DFT results

We ran HSE on NaLi3(SO4)2 (No. 1) and found that its cell volume V is 172.2 Å³ and its number of formula units Z is 1.
When CuTeSe (P213) is calculated with PET-MAD-S 1.6 (machine-learned potential), the cell volume (12 atoms) is 262.2 Å³.
When NbOsB (No. 55) is calculated with r²SCAN, the unit cell volume (Z = 12) is 442.1 Å³.
When U3Si (No. 59) is calculated with GGA-PBE, the cell volume is 152.6 Å³ and the number of formula units Z is 2.
When FeAu7 (No. 139) is calculated with SevenNet-0 (machine-learned potential), the volume of the conventional unit cell (Z = 2) is 277.6 Å³.
We ran MACE-MPA-0 (machine-learned potential) on RuCoCdAl (No. 99) and found that its unit-cell volume is 58.22 Å³ and its number of atoms in the cell is 4.
We ran PET-OMAD-S+D3(BJ) (machine-learned potential) on polar orthorhombic HfO2 (No. 29) and found that its cell volume V (Z = 4) is 129.1 Å³ and its volume per atom is 10.76 Å³.
When HfVSb (I4/mmm) is calculated with rSCAN, the conventional cell volume (Z = 4) is 229.4 Å³.
When Rb2NaIrBr6 (No. 164) is calculated with PET-OMAD-S+D3(BJ) (machine-learned potential), the cell volume is 293.5 Å³, the number of atoms in the cell is 10 and the volume per atom is 29.35 Å³.
When Cr3AuZn2 (No. 164) is calculated with GGA-PBEsol, the volume of the unit cell is 87.95 Å³ and the number of formula units Z is 1.
We ran PET-OMat-S (machine-learned potential) on MgNbOsAl (F-43m) and found that its unit cell volume (Z = 4) is 253.3 Å³.
When ZrNiZn3 (No. 11) is calculated with GGA-PBEsol, the volume of the conventional unit cell is 145.7 Å³ and the number of formula units Z is 2.